Computed values

TaTiRu2 [P4/mmm] by GGA-PBEsol → cell volume 59.01 Å³, number of formula units Z 1, volume per atom 14.75 Å³
orthorhombic Ir1 Sb1 Sm1 [Pnma, No. 62] by r²SCAN → conventional cell volume (Z = 4) 263.0 Å³, volume per atom 21.92 Å³
hexagonal Au1 La1 Ni4 [P-6m2, No. 187] by MACE-MPA-0 (machine-learned potential) → unit cell volume 96.14 Å³, number of atoms in the cell 6
W2Re [Cmmm] by MACE-MPA-0 (machine-learned potential) → volume of the unit cell (12 atoms) 187.4 Å³
cubic Co4 Fe3 Zn1 [Im-3m, No. 229] by r²SCAN → cell volume (16 atoms) 182.7 Å³
tetragonal Bi1 Cd1 Cl1 O2 [P4mm, No. 99] by r2SCAN+rVV10 → cell volume (Z = 1) 99.95 Å³, volume per atom 19.99 Å³
CsCuHg2Si2Te6 [P-1] by r2SCAN+rVV10 → cell volume V 846.5 Å³, number of formula units Z 2, volume per atom 35.27 Å³
cadmoselite (cadmium(II) selenide) by r2SCAN0 → unit cell volume (Z = 2) 114.2 Å³, volume per atom 28.54 Å³
monoclinic Cs2 Hg3 I8 [Cm, No. 8] by BEEF-vdW → conventional cell volume 1376 Å³, number of atoms in the cell 26
rhombohedral Al3 As4 Ga2 P1 [R3m, No. 160] by HSE06 → unit-cell volume (hexagonal axes, 30 atoms) 672.8 Å³
orthorhombic iron pernitride [Pnnm, No. 58] by GGA-PBEsol → cell volume V 44.12 Å³, number of atoms in the cell 6
orthorhombic Cd3 Hg1 S4 [Pmm2, No. 25] by GGA-PBEsol → volume of the conventional unit cell 200.1 Å³, number of atoms in the cell 8, volume per atom 25.01 Å³
tetragonal As1 La2 Nb1 O8 [I-4m2, No. 119] by BEEF-vdW → unit cell volume 390.5 Å³, number of atoms in the cell 24, volume per atom 16.27 Å³
hexagonal Ge1 Si1 [P-6m2, No. 187] by LDA → unit cell volume (8 atoms) 164.6 Å³, volume per atom 20.57 Å³
palmierite-type tristrontium phosphate by r²SCAN → cell volume V (hexagonal axes, 39 atoms) 498.8 Å³
tetragonal As1 In2 N1 [P-4m2, No. 115] by PET-MAD-S 1.6 (machine-learned potential) → unit cell volume 85.19 Å³, number of formula units Z 1
HoCuPb [P63mc] by GGA-PBEsol → volume of the conventional unit cell (6 atoms) 132.1 Å³
tetragonal Al1 Ge2 Ni7 [I4/mmm, No. 139] by r²SCAN → unit cell volume 245.2 Å³, number of atoms in the cell 20
monoclinic Ag4 Ge2 S4 Se1 Te1 [Cm, No. 8] by r²SCAN → unit-cell volume 584.1 Å³, number of formula units Z 2, volume per atom 24.34 Å³
Mn4Hg3Pd [Im-3m] by MACE-MPA-0 (machine-learned potential) → unit cell volume 277.9 Å³, number of formula units Z 2
monoclinic As1 Cd2 Ge2 P3 [C2, No. 5] by WC → unit cell volume 365.5 Å³, number of formula units Z 2
hexagonal Pd2 Y1 Zn3 [P6/mmm, No. 191] by HSE06 → unit cell volume 103.6 Å³, number of formula units Z 1
HfNb2CN2 [P3m1] by LDA → volume of the conventional unit cell (6 atoms) 65.83 Å³, volume per atom 10.97 Å³
TiTa3N4 [P-6m2] by GGA-PBEsol → unit cell volume 83.09 Å³, number of atoms in the cell 8